SbAsTeSe2 [R3m], holes / HSE06 + spin-orbit coupling / Seebeck coefficient at 900 K (doping 1e+19 per cm³) 320 μV/K / Seebeck coefficient at 900 K (doping 1e+20 per cm³) 271 μV/K / Seebeck coefficient at 900 K (doping 1e+21 per cm³) 109 μV/K
AlO$_{4}$Sb [I4$_{1}$md, No. 109], at 300 K / DFT (r2SCAN) / lattice thermal conductivity 29 W/(m K) / isotopically pure lattice thermal conductivity 29 W/(m K) / lattice thermal conductivity in 100 nm grains 15 W/(m K) / lattice thermal diffusivity 11 mm²/s / isochoric heat capacity 2.75 MJ/(m³ K) / heat capacity weighted anharmonic linewidth percent of frequency 0.74